Computed values

When Ag2 Ca1 Pb2 Sc1 (P-3m1, #164) is calculated with PBEsol, the lowest ω_opt(Γ) (< 0 if imaginary) is 45.66 cm⁻¹. We ran r2SCAN on Au4 Bi1 Ge1 La2 (P-3m1, #164) and found that its EFG V_zz (La) is 1.48 ×10²¹ V/m², its electric field gradient asymmetry η at the lanthanum nucleus is 0.00, its size of the La NMR quadrupolar coupling C_Q is 7.38 MHz, its highest La NQR frequency is 1.58 MHz, its EFG V_zz (Ge) is -10.2 ×10²¹ V/m² and its electric field gradient asymmetry η at the germanium nucleus is 0.00. When Ga4 O8 Pb1 Sr1 (Imm2, #44) is calculated with r2SCAN, the energy above hull (E_hull) is 29 meV/atom, the cohesive energy (E_coh) is 4.89 eV per atom, the D_calc is 5.79 g/cm3 and the formation energy E_f calculated with spin–orbit coupling (SOC) is -2.102 eV per atom. We ran HSE06 on Mn1 O3 Zr1 (R-3, #148) and found that its calculated band gap is 4.49 eV. We ran r2SCAN+U shifted to the HSE06 gap on Ba2 Fe3 La1 O9 (P-3m1, #164) and found that its ordinary index n_o at 589 nm (E ⊥ c) is 1.93 and its real part of the refractive index for E ∥ c at 589 nm is 2.18. We ran PBEsol on Ge1 Hf1 O4 (Cmmm, #65) (+2% biaxial strain in the (001) plane) and found that its lowest ω_opt(Γ) (< 0 if imaginary) is 142.8 cm⁻¹. We ran r2SCAN+U on MnVO3-II and found that its EFG V_zz (Mn) is -3.70 ×10²¹ V/m², its electric field gradient asymmetry η at the manganese nucleus is 0.69, its size of the Mn NMR quadrupolar coupling C_Q is 29.5 MHz, its highest Mn NQR frequency is 8.22 MHz, its EFG V_zz (V) is -2.86 ×10²¹ V/m² and its electric field gradient asymmetry η at the vanadium nucleus is 0.82. When Au15 Ca2 Sb2 (R-3m, #166) is calculated with r2SCAN, the size of the Sb NMR quadrupolar coupling C_Q is 28.8 MHz and the highest Sb NQR frequency is 8.64 MHz. We ran r2SCAN, without spin-orbit coupling, averaged at 300 K, over all directions on Al2 Ba3 P4 (Pnma, #62) and found that its direction-averaged hole mass is 1.44 mₑ. We ran r2SCAN+U+rVV10 on Br14 Mn3 Na6 (P3, #143) and found that its saturation magnetization is 0.22 T. When p-type transport in O4 Sn1 W1 (P2_1/c, #14) is calculated with r2SCAN+SOC, the Seebeck coefficient α for a doping density of 1e+18/cm³ at 900 K is 752 μV/K, the Seebeck coefficient α for a doping density of 1e+19/cm³ at 900 K is 554 μV/K, the Seebeck coefficient α for a doping density of 1e+20/cm³ at 900 K is 355 μV/K and the Seebeck coefficient α for a doping density of 1e+21/cm³ at 900 K is 158 μV/K. We ran r2SCAN+U on the (010) surface of Hf1 Mn1 O8 Sb2 (Cmmm, #65) (top layer 2 O, then MnHfSb2O4, from the bulk band edges) and found that its CBM depth below vacuum is 5.56 eV.